Compound; Symmetry; Functional; Remark; Result
Ca₂In₂S₅; P3̄m1, trigonal; rVV10; -; "elastic constant C13 24.76 GPa; elastic constant C33 60.22 GPa; elastic constant C44 11.79 GPa; isotropic Poisson ratio (VRH) 0.323"
OsCl₃F; Pmma, orthorhombic; HSE06 hybrid DFT; -; "maximum magnitude of the atomic-sphere moment μ(Os) 0.91 Bohr magnetons; maximum magnitude of the atomic-sphere moment μ(Cl) 0.17 Bohr magnetons; maximum magnitude of the atomic-sphere moment μ(F) 0.14 Bohr magnetons"
Cs₄SnSe₄; P4̄3n, cubic; HSE06 hybrid DFT; -; calculated lowest direct bandgap 3.01 eV
BaAlGeF; P4/nmm; r2SCAN + spin-orbit coupling; The undoped crystal's own electrons and holes change the coefficient by 10 μV/K or more up to 10²⁰ per cm³ at 300 K, up to 10²¹ at 600 K and up to 10²¹ at 900 K, and the second set's often at heavier doping and lower temperature too. Those values hang on the overlap, and on giving electrons and holes the same relaxation time. r2SCAN can close a real gap. HSE06 gives these bands no gap; "intrinsic a-axis thermopower at room temperature 19 μV/K; intrinsic a-axis thermopower at 600 K 33 μV/K; intrinsic a-axis thermopower at 900 K 34 μV/K"
PdSe₂S₄Br₂; P1̄, triclinic; r2SCAN+rVV10; -; "distance to the convex hull 35 meV atom⁻¹; energy of cohesion 2.93 eV/atom; crystal density 4.02 g/cm^3"
Rh₂FeSi; I4/mmm, tetragonal; r2SCAN meta-GGA; -; "Rh–Fe nearest-neighbor distance 2.58 Å; Rh–Si nearest-neighbor distance 2.58 Å"
PdV₄O₉; P4/n, tetragonal; r2SCAN+U; -; "largest atomic magnetic moment 0.71 Bohr magnetons; saturation magnetisation μ_0M_s 0.00 T; ferromagnetic stabilization energy relative to the lowest competing magnetic order -6 meV per magnetic atom"
Ca₂WTeO₈; P2/c, monoclinic; r2SCAN meta-GGA; -; "crystal density 5.24 g/cm^3; energy relative to the most stable decomposition products 15 meV atom⁻¹; energy of cohesion 5.50 eV/atom"
TmAsSe; Pnma, orthorhombic; r2SCAN meta-GGA; -; "perceptual lightness L* 73; CIELAB red-green coordinate a* -3; CIELAB b* (+ yellow, − blue) 14; chroma in the CIE L*a*b* colour space 15"
Ag₂CdSiTe₄; I4̄2m, tetragonal; r2SCAN0; -; calculated bandgap 1.92 eV
Bi₂CuO₄; P4/ncc, tetragonal; r2SCAN meta-GGA; -; "Cu–O nearest-neighbor distance 1.93 Å; Bi–O nearest-neighbor distance 2.15 Å"
LaInSe₂; Amm2, orthorhombic; r2SCAN+rVV10; -; "lanthanum electric field gradient (V_zz) 2.29 ×10²¹ V/m²; electric field gradient asymmetry η at the lanthanum nucleus 0.54; absolute value of eQV_zz/h at the lanthanum nucleus 11.4 MHz; frequency of the uppermost La NQR line 2.37 MHz; indium electric field gradient (V_zz) -16.8 ×10²¹ V/m²; electric field gradient asymmetry η at the indium nucleus 0.21"